Simulation summary

| Compound | Symmetry | Case | Functional | Result |
|---|---|---|---|---|
| MoSnO$_2$ | P2/c | T/K = 600 | r²SCAN+U+rVV10 | frequency below which heat is carried (50%) 79 cm-1; frequency below which heat is carried (90%) 238 cm-1 |
| Sn$_3$S | Pmm2 | recoil-free γ-ray resonance absorption by tin-119 | r²SCAN+rVV10 | mean isomer shift against CaSnO3 or SnO2 2.62 mm/s |
| Ba2Cd2P2O | I4/mmm | on the lattice of Ba2Sr2P2O | HSE06 hybrid DFT | lowest optical phonon at the zone centre (negative if imaginary) -93.50 cm⁻¹ |
| Y$_6$GeS$_5$ | C2/m | - | r2SCAN meta-GGA | mean Bader charge (Y) 1.75 e; mean Bader charge (Ge) -2.19 e; mean Bader charge (S) -1.66 e |
| WFeSr$_2$O$_6$ | P$\bar{1}$ | - | HSE06 hybrid DFT | theoretical least direct gap 2.13 eV; theoretical band gap with spin-orbit coupling 2.03 eV |
| Bi$_2$AuAs | R3m | - | r²SCAN+rVV10 | unscreened plasma energy of free electrons 6.13 eV; least unscreened plasma energy over polarisations 5.55 eV; lowest plasmon 14.46 eV; plasmonic quality −ε1/ε2 at 633 nm 0.88; sunlight absorbed by an opaque piece 22 %; daylight through a 10 nm film 13 % |
| SbAsTe$_3$ | Pnma | T/K = 300 | r²SCAN+rVV10 | cubic forces at classical thermal displacements percent of harmonic 20; four phonon percent of heat carrying phonons scattering 11; tunnelling percent of conductivity 18 |
| BiSnSr$_4$ | P4/mmm | - | r2SCAN meta-GGA | electrons per atom (filled shells, Sn 5s) 1.7; band centre from the Fermi level (filled shells, Sn 5s) -7.18 eV; electrons per atom (filled shells, Sn 5p) 4.5; band centre from the Fermi level (filled shells, Sn 5p) -1.65 eV; electrons per atom (filled shells, Bi 6s) 1.8; band centre from the Fermi level (filled shells, Bi 6s) -11.17 eV |
| LaTlGeSe$_4$ | Pbca | - | r²SCAN+rVV10 with HSE06 band edges | n type limit below conduction band 0.57 eV |
| Pt$_5$Rh$_2$Ti | Pbam | - | r2SCAN meta-GGA | states at the Fermi level 0.90 per eV per atom |
| La3Pt2Ge4 | C2/m | (010) surface, 4.3 Å film | HSE12s | density of states within about 0.2 eV of the Fermi level 0.622 states/eV per atom |
| Bi$_6$In$_{12}$Mg | R$\bar{3}$m | - | r²SCAN+rVV10 | interband ε2 (0.5 eV) 219; interband ε2 (0.75 eV) 138; interband ε2 (1 eV) 79; interband ε2 (1.25 eV) 51; interband ε2 (1.5 eV) 37; interband ε2 (2 eV) 22 |